DFT results

crystal; symmetry; system; experimental value; method; remark; result
amorphous 71HfO₂-21.9Lu₂O₃-7.1Al₂O₃ (mol%); -; -; -; r2SCAN+rVV10; a learned potential made the glass; ρ 8.66 g/cm³
Cu3Sb2; Pnma; -; -; r2SCAN+rVV10; -; "mass density 8.35 g/cm³; energy relative to competing phases 116 meV per atom; energy of cohesion 3.48 eV atom⁻¹; density of states at the Fermi energy 0.36 per eV per atom"
yttrium hafnium nitride (YHf₃N₅); No. 63; -; -; r²SCAN; -; "mass density 10.21 g/cm³; energy relative to competing phases -43 meV per atom; energy of cohesion 7.20 eV atom⁻¹"
platinum indium germanide (Pt₃InGe₅); No. 44; -; -; r²SCAN; -; "mass density 10.50 g/cm³; energy relative to competing phases 50 meV per atom; energy of cohesion 4.65 eV atom⁻¹; density of states at the Fermi energy 0.28 per eV per atom"
lithium manganese zirconium selenide (Li₂MnZrSe₄); No. 10; spins alternating (010) planes; -; r²SCAN; -; "mass density 4.836 g/cm³; ⟨dNN⟩ 2.703 Å"
strontium palladium oxide (SrPd₃O₆); No. 65; -; -; r²SCAN; -; "mass density 6.89 g/cm³; energy relative to competing phases -2 meV per atom; energy of cohesion 4.21 eV atom⁻¹"
titanium indium tin germanide (Ti₄In₂Sn₅Ge); No. 8; -; -; r²SCAN; -; "mass density 7.381 g/cm³; ⟨dNN⟩ 2.850 Å; cell parameter a 7.972 Å; b 8.134 Å; c 7.804 Å; conventional-cell β 104.8 deg"
niobium chromium phosphide (NbCrP₃); No. 36; -; -; r2SCAN+rVV10; -; "mass density 5.37 g/cm³; energy relative to competing phases 103 meV per atom; energy of cohesion 4.85 eV atom⁻¹; density of states at the Fermi energy 0.29 per eV per atom"
intermetallic CsHf₁₂In₃Bi₃; No. 12; -; -; r2SCAN+rVV10; -; "mass density 11.54 g/cm³; energy relative to competing phases 3 meV per atom; energy of cohesion 5.34 eV atom⁻¹; density of states at the Fermi energy 0.67 per eV per atom"
amorphous 22.7In₂O₃-44.2SnO₂-33.1ZnO (mol%); -; -; -; r2SCAN+rVV10; a learned potential made the glass; ρ 6.56 g/cm³
potassium gold sulfide (KAuS₂); No. 63; -; -; HSE; -; "mass density 3.875 g/cm³; ⟨dNN⟩ 2.582 Å; cell parameter a 5.408 Å; b 13.67 Å; c 6.958 Å; average distance from the K site to its 8 nearest neighbors 3.410 Å"
Zr2VAl3; R-3m; -; -; r2SCAN-L; -; "mass density 4.81 g/cm³; density of states at the Fermi energy 0.26 per eV per atom"
In2GaAl2N5; Imm2; -; -; r²SCAN; -; "mass density 5.624 g/cm³; ⟨dNN⟩ 1.969 Å; cell parameter a 3.270 Å; b 3.271 Å; c 23.37 Å; average distance from the N site to its 4 nearest neighbors 2.015 Å"
Co2NbSn; I4/mmm; -; Co2NbSn (AlCu2Mn type, Fm-3m): density = 9.43 g/cm³ (X-ray density); GGA-PBEsol; -; "mass density 9.70 g/cm³; energy relative to competing phases 132 meV per atom; density of states at the Fermi energy 0.71 per eV per atom"
zinc gallium nitride (Zn₃GaN₃); No. 187; -; -; r²SCAN; -; "mass density 6.31 g/cm³; energy relative to competing phases 41 meV per atom; energy of cohesion 3.26 eV atom⁻¹; density of states at the Fermi energy 0.03 per eV per atom"
intermetallic TiTaMn₄; No. 216; -; -; r²SCAN; -; "mass density 9.14 g/cm³; energy of cohesion 4.33 eV atom⁻¹; density of states at the Fermi energy 0.88 per eV per atom"
As₄O₅; No. 11; -; -; rVV10; -; "mass density 4.022 g/cm³; ⟨dNN⟩ 1.852 Å; cell parameter a 6.158 Å; b 7.246 Å; c 7.098 Å; conventional-cell β 98.11 deg"
scandium ruthenium silicide (Sc₃Ru₅Si); No. 166; -; -; r²SCAN; -; "mass density 7.76 g/cm³; energy of cohesion 5.90 eV atom⁻¹; density of states at the Fermi energy 0.688 per eV per atom"
thallium tin tantalum oxide (Tl₂Sn₂TaO₅); No. 1; -; -; r²SCAN; -; "mass density 7.66 g/cm³; energy relative to competing phases 133 meV per atom; energy of cohesion 4.95 eV atom⁻¹; density of states at the Fermi energy 0.07 per eV per atom"
amorphous 47.3BaO-21.2Al₂O₃-31.5SiO₂ (mol%); -; -; -; r2SCAN+rVV10; a learned potential made the glass; "ρ 4.006 g/cm³; modulus of elasticity 60.086 GPa; average number of nearest neighbors per cation 5.382; mean bond length 2.297 Å; formation energy per atom -3.227 eV atom⁻¹"
amorphous 56.1Ta₂O₅-37.4SiO₂-6.5Al₂O₃ (mol%); -; -; -; r2SCAN+rVV10; a learned potential made the glass; ρ 5.99 g/cm³
sodium silver tantalum oxide (NaAg₃Ta₄O₁₂); No. 161; -; -; r²SCAN; -; "mass density 8.69 g/cm³; energy relative to competing phases 2 meV per atom; energy of cohesion 6.18 eV atom⁻¹"
La₅Si₂IF; No. 15; -; -; r²SCAN; -; "mass density 5.74 g/cm³; energy relative to competing phases 128 meV per atom; energy of cohesion 4.73 eV atom⁻¹; density of states at the Fermi energy 0.75 per eV per atom"
La₄O₄Se₂S; No. 38; -; -; r2SCAN+rVV10; -; "mass density 5.98 g/cm³; energy relative to competing phases 2 meV per atom; energy of cohesion 6.52 eV atom⁻¹"